At the r²SCAN+rVV10 level, ScRu2Si2 (space group I4/mmm) (face: (0 0 1)) shows a share of the equilibrium shape on {001} of 11 %. According to DFT (PBEsol), Nb2CH2 (space group P-3m1) (face: (0 0 1)) has a share of the equilibrium shape on {001} of 31.3 %.